Calculated properties

TiNb3 in Immm, spin-orbit: if heavy
functional: isotropic Eliashberg theory in r2SCAN
isotropic Eliashberg T$_{c}$ (r2SCAN, SOC-corrected where applicable): 18.9 K

Nd-Mg-In compound Nd$_{3}$Mg$_{4}$In$_{4}$ in Immm, orthorhombic
functional: isotropic Eliashberg theory in r2SCAN
isotropic Eliashberg T$_{c}$ (r2SCAN, SOC-corrected where applicable): 0.0 K

Ti2C in Fd-3m
functional: isotropic Eliashberg theory in r2SCAN
isotropic Eliashberg T$_{c}$ (r2SCAN, SOC-corrected where applicable): 0.0 K